DFT results

compound	space group	case	theory	result
Bi2(SeO3)2(SeO4)	C2/c	N on O's site	r2SCAN, against HSE06's band edges	ionisation energy of the defect's deepest level with respect to the closer band edge 2.48 eV; acceptor energy level E_A measured from the top of the valence band 2.51 eV; classical barrier for nonradiative carrier capture 0.46 eV; acceptor-related emission peak energy 1.41 eV
AlInN2	Pmc2_1, no. 26	Fe interstitial	r2SCAN, against HSE06's band edges	ionisation energy of the defect's deepest level with respect to the closer band edge 0.68 eV